{"compound": "HfNb5VN7", "space_group": "I4mm", "method": "MACE-MPA-0 (machine-learned potential)", "conventional cell volume (Z = 2) [Å³]": 304.5, "volume per atom [Å³]": 10.88}
{"compound": "Gd2Ti2O7", "space_group": "Fd-3m", "method": "r²SCAN", "conventional cell volume [Å³]": 1054, "number of atoms in the cell": 88}
{"compound": "AlGaTeSSe", "space_group": "Pc", "method": "PET-OMat-S+D3(BJ) (machine-learned potential)", "conventional cell volume [Å³]": 554.0, "number of atoms in the cell": 20, "volume per atom [Å³]": 27.70}
{"compound": "Sc3Al", "space_group": "P6_3/mmc", "method": "PET-OMat-S (machine-learned potential)", "conventional cell volume [Å³]": 174.3, "number of formula units Z": 2, "volume per atom [Å³]": 21.79}
{"compound": "CsNa2P", "space_group": "Fm-3m", "method": "r2SCAN+rVV10", "conventional cell volume (Z = 4) [Å³]": 424.3}
{"compound": "Sr2AlFeO6", "space_group": "Fm-3m", "method": "HSE", "remark": "not the ground state", "conventional cell volume [Å³]": 426.6, "number of atoms in the cell": 40}
{"compound": "HfSn3O8", "space_group": "P-4m2", "method": "MACE-MPA-0 (machine-learned potential)", "conventional cell volume (Z = 1) [Å³]": 139.2}
{"compound": "Zr2MoC3", "space_group": "P63/mmc", "method": "r²SCAN", "conventional cell volume [Å³]": 143.3, "number of atoms in the cell": 12, "volume per atom [Å³]": 11.94}
{"compound": "TaRuAu", "space_group": "I4mm", "method": "r²SCAN", "conventional cell volume [Å³]": 97.98, "number of formula units Z": 2}
{"compound": "Rh2SbSe8", "space_group": "P-1", "method": "GGA-PBEsol", "conventional cell volume (Z = 1) [Å³]": 231.4}
{"compound": "FeAl2CrO6", "space_group": "R3", "method": "r2SCAN+U", "conventional cell volume (hexagonal axes) [Å³]": 276.3, "number of atoms in the cell": 30, "volume per atom [Å³]": 9.210}
{"compound": "In2Al2N3P", "space_group": "Pmm2", "method": "PET-OMAD-S (machine-learned potential)", "conventional cell volume [Å³]": 118.7, "number of atoms in the cell": 8}